[SevenNet-0 (machine-learned potential)] RuTiPb₂O₆ (I4/m): cell volume (Z = 2) = 250.8 Å³
[MACE-MPA-0 (machine-learned potential)] SnBa₂O₄ (Pbam): cell volume = 247.6 Å³, number of atoms in the cell = 14
[LDA] Li₂RbCsS₂ (P4mm): cell volume = 136.2 Å³, number of formula units Z = 1, volume per atom = 22.70 Å³
[r²SCAN+rVV10] HgCd3As2Br2 (P2/m): cell volume = 228.0 Å³, number of atoms in the cell = 8, volume per atom = 28.50 Å³
[PBEsol] PtIr₂Ti₃ (P4/mmm): cell volume = 88.64 Å³, number of formula units Z = 1
[PET-OMAD-S (machine-learned potential)] AlTlPAs (P3m1): cell volume (4 atoms) = 99.68 Å³, volume per atom = 24.92 Å³
[r²SCAN+rVV10] CsRbSiTe3 (C2/m): cell volume = 1005 Å³, number of atoms in the cell = 24
[AM05] Al₂PdSe₄ (I4̄2m): cell volume (14 atoms) = 327.0 Å³
[optB88-vdW] Hf₂SiGeO₈ (I4̄m2): cell volume = 274.9 Å³, number of atoms in the cell = 24
[r²SCAN+rVV10] BiSbS₄ (C2/m): cell volume = 575.8 Å³, number of atoms in the cell = 24
[PBEsol] BiAgLiAsO₆ (R3): cell volume (hexagonal axes, Z = 3) = 378.1 Å³
[LDA] AgBO₂ (C2/m): cell volume = 182.5 Å³, number of formula units Z = 4, volume per atom = 11.41 Å³
[r2SCAN] ZrBaN₂ (P4/nmm): cell volume (Z = 2) = 146.1 Å³
[r2SCAN] Ba4TiN4 (P-1): cell volume (18 atoms) = 392.2 Å³
[HSE06+D3] KBiB₂O₆ (R3̄): cell volume (hexagonal axes, 30 atoms) = 389.1 Å³
[HISS] Cu₂Mg₂Sr (I4/mmm): cell volume = 229.9 Å³, number of formula units Z = 2
[r2SCAN] Co₅WMg₂B₂ (P4/mbm): cell volume = 220.8 Å³, number of atoms in the cell = 20, volume per atom = 11.04 Å³
[r2SCAN] Zr₆N (P3̄1m): cell volume (Z = 1) = 145.0 Å³
[MACE-MPA-0 (machine-learned potential)] AuNi3 (Pm-3m): cell volume (Z = 1) = 50.70 Å³, volume per atom = 12.67 Å³
[rSCAN] Sr₄SiGeO₈ (Cmmm): cell volume = 349.1 Å³, number of formula units Z = 2
[r2SCAN] Au₆AgPt (P4/mmm): cell volume = 137.4 Å³, number of atoms in the cell = 8
[PBEsol] cubic BiAgCs₂Cl₆: cell volume = 1216 Å³, number of atoms in the cell = 40
[PBEsol] CsSe₃ (P1̄): cell volume = 540.8 Å³, number of formula units Z = 4
[PBEsol] Sr4PbTe4Se (Cm): cell volume (20 atoms) = 687.6 Å³
[r2SCAN] HfNaON (P3m1): cell volume = 101.4 Å³, number of atoms in the cell = 8
[PET-OMAD-S (machine-learned potential)] Hf₂SnSrO₆ (P4/mmm): cell volume = 137.4 Å³, number of atoms in the cell = 10
[vdW-DF] Al₇Cu (P4/mmm): cell volume = 130.1 Å³, number of formula units Z = 1
[optB86b-vdW] AlGaB₂N₄ (R3m): cell volume (hexagonal axes, 24 atoms) = 203.0 Å³, volume per atom = 8.457 Å³
[r2SCAN] FeSm₂BaTe₅ (I4/mcm): cell volume (Z = 4) = 1148 Å³, volume per atom = 31.88 Å³
[SevenNet-l3i5 (machine-learned potential)] KAuF4 (I4/mcm): cell volume (Z = 4) = 441.9 Å³, volume per atom = 18.41 Å³
[MS-PBEl] Al₅Ru₆W (Cmmm): cell volume (Z = 2) = 326.0 Å³, volume per atom = 13.58 Å³
[HISS] Ta₂MgO₆ (Amm2): cell volume (Z = 2) = 306.4 Å³, volume per atom = 17.02 Å³